First-principles data

crystal; symmetry; case; theory; remark; surface energy [J/m²]
Co3GaN; Pm-3m; (211) surface; DFT (r2SCAN); -; 1.72
Ca2PtInGaAs3; P3m1; (10-13) surface; r²SCAN+rVV10; -; 0.94
ZnGa2O4; Imma; (001) surface, ending in half a plane of Ga2O4 over Ga; DFT (r2SCAN); -; 1.31
CsRbKAuPb3Sn (100); P21/m, monoclinic; another cut; r²SCAN+rVV10; -; 0.30
Ta2V2C3 (101); C2/m, monoclinic; -; DFT (r2SCAN); -; 2.32
Mn2Fe3; C2/c; (20-1) surface; DFT (r2SCAN); -; 1.98
Ti3P (011); Pnma, orthorhombic; -; DFT (PBEsol); -; 2.34
fluorite-type GdH2 (111); -; H-terminated, with Gd beneath; DFT (r2SCAN); -; 0.79
ZrTiVMn3; P-3m1; (10-10) surface; DFT (r2SCAN); -; 1.97
CeRh3B; Pm-3m; (110) surface, ending in half a plane of Rh over CeRhB; DFT (r2SCAN); -; 1.90
AlB2-type CrB2 (11-23); -; -; DFT (r2SCAN); -; 2.55
eta2-CuAl; C2/m; (10-1) surface; DFT (r2SCAN); -; 1.45
ScRh5Al7 (130); Imm2, orthorhombic; -; DFT (PBEsol); -; 1.73
YCu2Sb2 (170); Cmcm, orthorhombic; -; r²SCAN+rVV10; -; 1.02
Ti2RuAu (110); P4/mmm, tetragonal; 10.7 Å film; BEEF-vdW; doubtful: it includes the strain energy of another functional's geometry; 1.70
PdAlF6; P-1; (110) surface; DFT (r2SCAN); -; 0.57
NaNdO2 (001); I41/amd, tetragonal; -; DFT (r2SCAN); -; 0.70
SrIn2Se4 (010); Fddd, orthorhombic; -; r²SCAN+rVV10; -; 0.52
TlBi (001); P21/m, monoclinic; -; RPBE; -; 0.03
ZrMo3O8 (0001); P3m1, trigonal; -; DFT (r2SCAN); may be polar; 2.08
Mg3ZnAl; C2/m; (100) surface, 10.4 Å film; hybrid DFT (HSE06); doubtful: it includes the strain energy of another functional's geometry; 0.61
Ti2FeSi2 (20-1); C2/m, monoclinic; Ti-terminated, with Si, Ti and Si beneath; DFT (r2SCAN); -; 1.68
CrSbSe3 (101); Pnma, orthorhombic; Sb-terminated, with a half layer of Se and Se beneath; r²SCAN+rVV10; -; 0.45
TaPtCu (100); Pnma, orthorhombic; -; DFT (r2SCAN); -; 2.22
Sr7Ga16PoTe16Se16 (100); P2, monoclinic; -; DFT (r2SCAN); -; 0.33
Al3RuO6 (10-14); R3, rhombohedral; -; DFT (r2SCAN); may be polar; 1.91
Tm2NiSn6 (010); Cmmm, orthorhombic; no spin; r²SCAN+rVV10; -; 1.08
Ti4GaSi7 (001); I-4m2, tetragonal; -; DFT (r2SCAN); -; 1.77
TiVTc2 (331); Fm-3m, cubic; -; DFT (r2SCAN); -; 3.13
Ca2MgMn2P2O2 (107); I4/mmm, tetragonal; -; DFT (r2SCAN); -; 1.15
Ta4SiC2 (130); Cmcm, orthorhombic; -; DFT (r2SCAN); -; 1.91
Ba3Sn4Ge2 (13-1); C2/m, monoclinic; -; DFT (r2SCAN); -; 0.48